crystal & symmetry & system & theory & result \\
\hline
YAuOS & R-3m & - & r²SCAN & lowest optical phonon at the zone centre (negative if imaginary) -68.93 cm⁻¹ \\
InAl2BN4 & P-42m & at 10 GPa & PBEsol & lowest optical phonon at the zone centre (negative if imaginary) 208.2 cm⁻¹; mean lattice thermal conductivity at 300 K 68.00 W/(m K); lattice thermal conductivity across the c axis at 300 K 71.26 W/(m K); lattice thermal conductivity along the c axis at 300 K 61.47 W/(m K); mean lattice thermal conductivity at 300 K with a single isotope of each element 68.78 W/(m K) \\
KPdO6Br & P312 & - & r²SCAN & lowest optical phonon at the zone centre (negative if imaginary) 105.2 cm⁻¹; mean electronic relative permittivity 4.535; long-wavelength refractive index (mean over directions) 2.130 \\
ZrRh2Li & P4/mmm & +3.6% shear strain between [110] and [001] & SOGGA11 & lowest optical phonon at the zone centre (negative if imaginary) 108.8 cm⁻¹ \\
Ba2Mg2Bi2O & P63/mmc & - & PBEsol & lowest optical phonon at the zone centre (negative if imaginary) 34.09 cm⁻¹; mean lattice thermal conductivity at 300 K 2.242 W/(m K); lattice thermal conductivity across the c axis at 300 K 2.323 W/(m K); lattice thermal conductivity along the c axis at 300 K 2.080 W/(m K); mean lattice thermal conductivity at 300 K with a single isotope of each element 2.247 W/(m K) \\
YCuAu2 & I4/mmm & - & PBEsol & lowest optical phonon at the zone centre (negative if imaginary) 70.07 cm⁻¹ \\
HfFeIrTl & F-43m & - & PBEsol & lowest optical phonon at the zone centre (negative if imaginary) 140.2 cm⁻¹ \\
Al3NPAs & P3m1 & [1-100] axis strained uniaxially by +1% & PET-OMAD-S (machine-learned potential) & lowest optical phonon at the zone centre (negative if imaginary) 47.46 cm⁻¹ \\
SrAuCuGe2 & I-4m2 & - & HSE06 & lowest optical phonon at the zone centre (negative if imaginary) 40.47 cm⁻¹ \\
TiNiSi4 & R-3m & [11-20] axis strained uniaxially by +1.5% & PBEsol & lowest optical phonon at the zone centre (negative if imaginary) 149.2 cm⁻¹ \\
ordered Hf0.5Ti0.5Zn & P4mm & - & PBEsol & lowest optical phonon at the zone centre (negative if imaginary) 103.3 cm⁻¹ \\
La3NOS2 & C2/m & +2.25% shear, axes [100] and [010] & r²SCAN & lowest optical phonon at the zone centre (negative if imaginary) 62.42 cm⁻¹; mean electronic relative permittivity 5.588; long-wavelength refractive index (mean over directions) 2.364 \\
TiTa2Nb3N6 & P3m1 & - & PBEsol & lowest optical phonon at the zone centre (negative if imaginary) 73.76 cm⁻¹; resistivity from phonons at 300 K (in the basal plane) 29.02 μΩ cm; resistivity from phonons at 300 K (along c) 100.6 μΩ cm; electron-phonon coupling constant λ 0.226; electrons' mean free path at 300 K 10.38 nm \\
LaSc2Cu & P4mm & lattice parameters set to LaY2Cu values & SevenNet-l3i5 (machine-learned potential) & lowest optical phonon at the zone centre (negative if imaginary) 51.36 cm⁻¹ \\
ordered Sn0.25Si0.75 & Pmmn & -0.75% equibiaxial strain in (010) & HSE06 & lowest optical phonon at the zone centre (negative if imaginary) 75.83 cm⁻¹ \\
Ga4PAsSb2 & Pmm2 & [010] axis strained uniaxially by +1.5% & SevenNet-0+D3(BJ) (machine-learned potential) & lowest optical phonon at the zone centre (negative if imaginary) 50.11 cm⁻¹ \\